First-principles data

RbSnCl2I (P-1) by DFT-PBEsol -> unit cell volume 354.6 Å³, number of atoms in the cell 10
ordered AlSe0.75S0.25 (P3m1) by r2SCAN+rVV10 -> unit cell volume (8 atoms) 193.7 Å³, volume per atom 24.21 Å³
InGaAs2 (Pmc2_1) by r2SCAN+D3(BJ) -> unit cell volume 201.0 Å³, number of formula units Z 2
Hf2CH2 (P-3m1) by DFT-r2SCAN -> unit cell volume 50.75 Å³, number of atoms in the cell 5
Ag3SbBr2Cl6 (C2/m) by r2SCAN+rVV10 -> unit cell volume (24 atoms) 611.8 Å³
HfTaSb2 (P2_1) by PET-OMat-S (machine-learned potential) -> unit cell volume (8 atoms) 169.6 Å³
BaGeF6 (R-3m) by DFT-PBE -> unit cell volume (hexagonal axes) 351.4 Å³, number of atoms in the cell 24
NaSr4GeSe4 (P-4) by r2SCANh -> unit cell volume 1202 Å³, number of formula units Z 4, volume per atom 30.06 Å³
LaBiO2Se (P2_1/m) by MS-B86bl -> unit cell volume 214.2 Å³, number of formula units Z 2
Ca2H2O2ClBr (P3m1) by DFT-r2SCAN -> unit cell volume 132.7 Å³, number of formula units Z 1
ordered Sr0.5Ca0.5MoO4 (I-4) by DFT-HSE06 -> unit cell volume 335.6 Å³, number of atoms in the cell 24, volume per atom 13.98 Å³
CuHg2GaSe4 (I-4) by DFT (LDA) -> unit cell volume (Z = 2) 387.8 Å³, volume per atom 24.24 Å³